Compound & Space group & Case & Theory & Remark & Result \\
\hline
SrMgGa & P4/nmm & - & r²SCAN & - & maximum ρλ over the transport axes 79.3 ×10⁻¹⁶ Ω m² \\
Ca$_3$SiO$_5$ (tricalcium silicate) & P6$_3$mc & (0001) slab & r²SCAN & may be polar & surface energy γ 1.41 J/m^2 \\
Ba$_3$ScHf$_2$O$_9$ & P$\bar{3}$m1 & - & r²SCAN & - & number of electrons in occupied 2p states per O atom 5.1; E$_F$-referenced center of mass of the occupied O 2p partial DOS -1.59 eV \\
BiIn$_2$SnSe$_4$ & P2/m & - & r2SCAN+rVV10 & - & DOS at the Fermi level (SOC included) 0.32 per eV per atom \\
RbLiCd$_3$O$_4$ & Cm & -0.5% [010] uniaxial strain & DD-r2SCANH & - & calculated E$_g$^dir 2.886 eV \\
LiFeP$_2$O$_7$ (lithium iron(III) pyrophosphate) & C2 & - & r2SCAN+U & - & electron effective mass m$_n$* (density of states) 25 m_0; electron effective density of states (Nc) at 300 K 3.1e+21 per cm³; energy offset of the next same-spin conduction band 0.01 eV; hole effective mass 3.9 m_0; valence-band density-of-states effective mass 6.0 m_0; effective DOS N$_v$ (T = 300 K) 3.7e+20 per cm³ \\
Mg$_2$Bi & I4/mmm & - & r²SCAN & - & Re ε$_r$ at 633 nm wavelength 5.7; imaginary dielectric function ε$_2$(633 nm) 28 \\
Cu$_3$Ni$_4$O$_7$ & P1 & - & r2SCAN+U & - & calculated density 6.81 g/cm^3; energy relative to the most stable decomposition products 69 meV/atom \\
ScHfAs$_2$ & R$\bar{3}$m & - & r²SCAN & - & DOS at the Fermi level (SOC included) 0.39 per eV per atom \\
SrTiOsO$_6$ & C2 & - & r²SCAN & - & paramagnetic Curie–Weiss temperature 7.7 K \\
Ca13Nb3Si8O36 & P1 & - & r²SCAN & - & E(VB) − E(VB−1) in the spin channel of the valence-band maximum 2.25 eV; energy spacing ΔE between the α- and β-spin valence-band tops 2.27 eV \\
ZrTiN$_2$ & I4$_1$/amd & spin-orbit: if heavy & r2SCAN with the coupling to phonons & - & Sommerfeld coefficient γ (r2SCAN, SOC-corrected where applicable) 7.73 mJ/(mol K²) \\
Ag$_2$ZnMnO$_4$ & P2/m & - & r2SCAN+U shifted to the HSE06 gap & - & calculated excess of the optical onset over the energy gap 0.50 eV; direct absorption onset at α = 10 μm⁻¹ 2.32 eV; direct optical absorption coefficient α at λ = 589 nm 0.12 per μm; ideal solar cell efficiency for a 0.5 μm thick absorber with direct absorption only 14.3 % \\
monazite-type lead chromate & - & - & r2SCANh & - & isotropic modulus of rigidity 21.7 GPa; E (polycrystalline average) 56.5 GPa; Poisson's ratio of a randomly oriented polycrystal 0.300; elastic stiffness c11 109 GPa; elastic stiffness c12 20.2 GPa; elastic stiffness c13 29.5 GPa \\
zircon (ZrSiO$_4$) & - & N-for-O substitution paired with an Al-for-Si substitution & HSE & Al_Si–N_O(+6) has rearranged away from the named sites; Al_Si–N_O(+6) may not be converged & metastable (5+/6+) charge transition level above the VBM 1.58 eV; metastable (5+/6+) charge transition level below the CBM 4.87 eV \\
Zr$_3$Al & P6$_3$/mmc & - & r²SCAN & - & formation energy -0.30 eV atom⁻¹ \\